Computed values

Q: What does PBEsol give for a 2D slab of ordered HfS0.5Se1.5?
A: The energy of formation is -1.38 eV/atom.

Task: estimate the r2SCAN+U+rVV10 result for triclinic Bi2CuF12 (P-1, #2).
Answer: energy of formation -1.97 eV/atom

Q: What does LDA give for tetragonal Cr3Pd2 (I4/mmm, #139) (remark: doubtful: it includes the strain energy of another functional's geometry)?
A: The energy of formation is 0.09 eV/atom.

Task: estimate the PET-OMat-S (machine-learned potential) result for Hf3TiCu2 (Amm2).
Answer: energy of formation -0.14 eV/atom

Q: What does r2SCAN+rVV10 give for trigonal CeHgBr6 (P-31m, #162)?
A: The energy of formation is -1.24 eV/atom.

Task: estimate the LDA result for Zn3Au4Sn (Im-3m) (remark: doubtful: it includes the strain energy of another functional's geometry).
Answer: energy of formation -0.07 eV/atom

Q: What does MACE-MPA-0 (machine-learned potential) give for cubic TiTaFePt (F-43m, #216)?
A: The energy of formation is -0.37 eV/atom.

Task: estimate the r2SCAN+rVV10 result for monoclinic Ba6IrS2Br3 (C2/m, #12).
Answer: energy of formation -1.83 eV/atom